Calculated properties

| Formula | Space group | Theory | Result |
|---|---|---|---|
| Mo6Fe4Mg3O24 | P-1, #2 | r²SCAN+U | effective electron mass along a direction 3° from [010] 4.6 m0; electron m* at 7° relative to [10−1] 9.1 m0 |
| Fe2Tl3S4 | Pnma, #62 | r²SCAN | electron effective mass me* along the b direction 1.6 m0; effective electron mass in the a direction 2.4 m0; electron effective mass me* along the c direction 9.2 m0 |
| PuLaBr5 | P21/m, #11 | r²SCAN+rVV10 | electron effective mass me* along the b direction 1.1 m0; electron effective mass along [10−1] 23 m0; electron effective mass me* at 28° from a 43 m0 |
| ScHBrCl | P63mc | r²SCAN+rVV10 | electron effective mass in the ab plane 3.1 m0; electron effective mass me* along the c direction 1.4 m0 |